r2SCAN+rVV10 predicts that Na3CeCl7 (sodium cerium chloride) [Cm] has a conventional cell volume of 560.8 Å³, a number of formula units Z of 2 and a volume per atom of 25.49 Å³.
r2SCAN predicts that MgPtIn [F-43m] has a unit cell volume of 252.4 Å³, a number of formula units Z of 4 and a volume per atom of 21.03 Å³.
r2SCAN+U predicts that pyroxene MnSrGe2O6 has a unit-cell volume of 523.6 Å³ and a number of atoms in the cell of 40.
r2SCAN predicts that intermetallic DyCu4In [F-43m] has a unit cell volume of 367.4 Å³ and a number of atoms in the cell of 24.
EAM (force field) predicts that intermetallic Fe3Pd3Pt2Ni2 [Pm] has a unit cell volume of 128.2 Å³ and a number of formula units Z of 1.
r2SCAN gives Na6OsO6 (sodium osmium oxide) [R-3] a unit cell volume (hexagonal axes) of 496.1 Å³ and a number of atoms in the cell of 39.
PET-OMat-S (machine-learned potential) gives MgPb2Sn3Te6 [C2/m] a volume of the conventional unit cell of 790.5 Å³ and a number of formula units Z of 2.
PET-MAD-S 1.6 (machine-learned potential) gives Be2Zn3Se5 (beryllium zinc selenide) [R3m] a conventional cell volume (hexagonal axes, 30 atoms) of 615.3 Å³.
r2SCAN+rVV10 predicts that C14H26NiO6 [P-1] has a unit cell volume of 379.2 Å³, a number of atoms in the cell of 47 and a volume per atom of 8.067 Å³.
PBEsol predicts that HfZrMoN3 (hafnium zirconium molybdenum nitride) [P-3m1] has a unit-cell volume of 131.7 Å³, a number of formula units Z of 2 and a volume per atom of 10.98 Å³.
r2SCAN+D4 gives δ-GaSe [P63mc] a volume of the conventional unit cell of 394.7 Å³ and a number of atoms in the cell of 16.
r2SCAN+D4 predicts that GeSe [Cmcm] has a cell volume V of 212.3 Å³, a number of atoms in the cell of 8 and a volume per atom of 26.54 Å³.